tetragonal Ni₂LuB₂C (I4/mmm) by PBEsol -> volume of the unit cell 123.0 Å³, number of atoms in the cell 12, volume per atom 10.25 Å³
monoclinic PtCu₂Si (P2₁/m) by r2SCAN -> unit-cell volume 210.2 Å³, number of formula units Z 4
MgRh2In (R-3m) by PBEsol -> unit cell volume (hexagonal axes) 184.7 Å³, number of formula units Z 3, volume per atom 15.39 Å³
tetragonal GaAgSi₂P₄ (I4̄) by HSEsol -> unit cell volume 306.2 Å³, number of atoms in the cell 16